Simulation summary

1. Ta₂O₅ (110) covered by YIr₂ (111): r2SCAN+rVV10 (remark: this method failed a lab check: work of separation) work of separation 2.52 J/m²
2. PbSe (111) covered by trigonal La₂O₃ (0001): r2SCAN+rVV10 work of separation 0.254 J/m², shortest distance across 2.81 Å, interface dipole -0.252 eV